RPA, on RPBE's structures run on C11b MoSi2, (0 0 1) slab, sites: 2 finished: CO adsorption energy E_ads calculated within the random-phase approximation (RPA) = -0.02 eV
RPA, on RPBE's structures run on trigonal PdCoSb2 [P-3m1], (10-10) slab finished: CO adsorption energy E_ads calculated within the random-phase approximation (RPA) = -1.09 eV